NaICl2 in C2/c, -1% biaxial strain in the (001) plane; PBEsol (remark: without LO-TO splitting); maximum zone-center phonon frequency (no LO-TO splitting) 264 cm-1
monoclinic MoSb2 in #12; r2SCAN; Mo 4d PDOS per atom integrated over occupied states 5.6; EF-referenced center of mass of the occupied Mo 4d partial DOS -2.58 eV; Sb 5s PDOS per atom integrated over occupied states 1.6; EF-referenced center of mass of the occupied Sb 5s partial DOS -10.05 eV; Sb 5p PDOS per atom integrated over occupied states 3.2; EF-referenced center of mass of the occupied Sb 5p partial DOS -3.96 eV
tetragonal YTa2Fe2 in #139; r2SCAN; resistivity–mean free path product along the worst axis 22.1 ×10⁻¹⁶ Ω m²
KTl2VO4 in Pmn21; HSE06; calculated band gap 2.69 eV
tetragonal La3Mg2In in #123; r2SCAN; colour parameter L* 80; CIELAB a* (+ red, − green) -1; b* value 0.00; CIELAB chroma C* 1
orthorhombic KLuZnS3 in #63; r2SCAN; hole effective mass along a 0.33 m₀; c-axis hole effective mass 2.5 m₀; b-axis hole effective mass 4.9 m₀
NdCoAsO in P4/nmm; r2SCAN; minimum cobalt–arsenic bond distance d_min 2.31 Å; minimum neodymium–oxygen bond distance d_min 2.33 Å
hexagonal Hf3IrAl3Ge2 in #189; r2SCAN; magnetization M 0.08 μB/atom
monoclinic Ge2SeS in #11, S monovacancy (VS); DD-RSH-CAM; (0/2+) defect level above the top of the valence band 0.54 eV; (0/2+) defect level below the bottom of the conduction band 0.96 eV
cubic Rb2SnCl6(100) covered by cubic PbTe(100); r2SCAN+rVV10 with HSE06 band edges; VBM of PbTe relative to Rb2SnCl6 2.34 eV; CBM of PbTe relative to Rb2SnCl6 -1.05 eV
Nb2Co3Ga in P63/mmc, (10-13) surface; r2SCAN; surface energy γ 2.46 J/m^2
hexagonal Dy3CoGaSe7 in #173; HSE06 (remark: 4f levels left out); calculated smallest valence-to-conduction band separation at the same k-point 2.30 eV
tetragonal KBe4As3 in #123; sX-LDA; calculated Eg^dir 1.263 eV
tetragonal Sc3Pd2Zn in #123; r2SCAN; Vzz(Pd) -2.31 ×10²¹ V/m²; EFG asymmetry parameter η at the Pd site 0.00; Pd quadrupolar coupling constant CQ (absolute value) 36.9 MHz; highest Pd NQR frequency 11.1 MHz; Vzz(Zn) 1.58 ×10²¹ V/m²; EFG asymmetry parameter η at the Zn site 0.00
K3SbSe4 in R3c; r2SCAN+rVV10; modulus of rigidity 6.2 GPa; Young's modulus 16.6 GPa; Poisson's ratio ν 0.34; D_calc 3.67 g/cm³; K 17.2 GPa; elastic anisotropy (universal index) 1.2
orthorhombic CaY5Pd6 in #71; r2SCAN; Y 4d PDOS per atom integrated over occupied states 2.0; EF-referenced center of mass of the occupied Y 4d partial DOS -2.42 eV; Pd 4d PDOS per atom integrated over occupied states 9.3; EF-referenced center of mass of the occupied Pd 4d partial DOS -3.35 eV